Calculated properties

Task: estimate the DFT-r2SCAN result for intermetallic Li₃EuBi₂ (P3̄m1).
Answer: net moment per formula unit 0.00 μB

Q: What does PBEsol+SOC give for NiSiO₃ (C2/c) (remark: other calculations of this phase find no net moment)?
A: The net moment per formula unit is 2.00 μB.

Task: estimate the WC result for Fe2Ni9Pb (P4/mmm) (remark: another spin order may be lower).
Answer: net moment per formula unit 10.27 μB

Q: What does HSEsol give for CsYCdSe3 (Cmcm)?
A: The net moment per formula unit is 0.00 μB.

Q: What does PBE0-1/3 give for FePb2TaO6 (I4/m) (remark: not the ground state)?
A: The net moment per formula unit is 5.0 μB.

Task: estimate the DFT-PBE result for PdPt2Ni9 (Cmmm) (remark: another spin order may be lower).
Answer: net moment per formula unit 7.34 μB

Q: What does DFT-r2SCAN give for the nickel vanadium oxide NiV₉O₁₅ (P1̄) (remark: the magnetic order is undecided)?
A: The net moment per formula unit is 15.0 μB.

Task: estimate the r2SCAN+rVV10 result for CsOsO₃F₃ (R3̄m).
Answer: net moment per formula unit 0.00 μB